## CdTl2SiS4 (I-42m)
r2SCAN+rVV10 results
unit cell volume (16 atoms): 385.1 Å³

## MAX-phase GaTi2N
r2SCAN-L results
unit-cell volume: 103.5 Å³
number of atoms in the cell: 8

## Ti4GeC3 (R-3m)
r²SCAN results
cell volume V (hexagonal axes, Z = 3): 283.0 Å³

## AlCsSe2 (C2/c)
SevenNet-l3i5 (machine-learned potential) results
volume of the unit cell: 595.8 Å³
number of atoms in the cell: 16

## Ru7NiSi12 (C222)
PBEsol results
conventional cell volume: 539.4 Å³
number of formula units Z: 2

## Ba5(BO3)3F (Pnma)
PBE+D3 results
volume of the conventional unit cell: 1166 Å³
number of atoms in the cell: 72
volume per atom: 16.20 Å³

## Zr2SiGeO8 (I-4)
LDA results
unit cell volume: 235.7 Å³
number of atoms in the cell: 24

## Rb4AuHCl2 (P2/m)
MACE-MPA-0 (machine-learned potential) results
unit cell volume (8 atoms): 295.3 Å³

## Ti3HfN4Se2 (Cm)
PET-OMat-S (machine-learned potential) results
cell volume V: 272.8 Å³
number of atoms in the cell: 20

## Ge4S3Te (C2/m)
r²SCAN results
unit cell volume (16 atoms): 344.9 Å³

## In3Ir2 (P-3m1)
r2SCAN+rVV10 results
cell volume V (5 atoms): 96.00 Å³

## Zn2HgMg2Te5 (Imm2)
PET-MAD-S 1.6 (machine-learned potential) results
unit-cell volume: 636.8 Å³
number of formula units Z: 2

## δ-Al3Ni2 (P-3m1)
r²SCAN results
conventional cell volume (Z = 1): 67.58 Å³

## PtNb4 (Fmmm)
r²SCAN results
unit cell volume (20 atoms): 347.7 Å³

## L12 Al3Ti (Pm-3m)
revTPSS results
unit cell volume (Z = 1): 61.50 Å³

## Al5GaMn3 (P4/nmm)
r²SCAN results
unit cell volume (Z = 4): 514.8 Å³
volume per atom: 14.30 Å³

## β-TaNO
HSE06 results
cell volume V (12 atoms): 127.2 Å³

## LiSr2MnH6 (Fm-3m)
PBE results
unit cell volume: 422.8 Å³
number of formula units Z: 4

## TaPt3 (Fmmm)
vdW-DF2 results
unit-cell volume: 276.8 Å³
number of atoms in the cell: 16
volume per atom: 17.30 Å³

## delafossite CuGaO2 (R-3m)
HSE06 results
unit-cell volume (hexagonal axes): 132.5 Å³
number of formula units Z: 3

## MoB2O6 (P2)
r²SCAN results
unit-cell volume: 226.4 Å³
number of formula units Z: 2

## CuAc4O7 (C2/m)
r²SCAN results
unit cell volume (24 atoms): 402.5 Å³

## ZnSi2O5 (C2/c)
MACE-MPA-0 (machine-learned potential) results
unit cell volume (Z = 4): 325.6 Å³

## Sn2CdMgSr (F222)
MS-PBEl results
unit-cell volume: 568.4 Å³
number of atoms in the cell: 20

## Sc2MgO4 (Fd-3m)
r²SCAN results
cell volume (Z = 8): 669.2 Å³

## AuSe (C2/m)
rVV10 results
volume of the conventional unit cell: 195.6 Å³
number of formula units Z: 4
volume per atom: 24.45 Å³

## CdZr (P4/nmm)
r2SCAN+SOC results
volume of the unit cell (Z = 2): 87.22 Å³

## Sr2MgH4F2 (I4/mmm)
r²SCAN results
conventional cell volume (Z = 2): 254.0 Å³

## In8Se (I4/mmm)
r²SCAN results
unit-cell volume: 476.4 Å³
number of formula units Z: 2

## Rb4I7Cl (Amm2)
PBEsol results
conventional cell volume: 1121 Å³
number of formula units Z: 2

## CSiO4 (Imm2)
TPSS results
volume of the unit cell: 302.3 Å³
number of atoms in the cell: 24

## Pd5TaNa (P4/mmm)
r²SCAN results
conventional cell volume (Z = 1): 130.3 Å³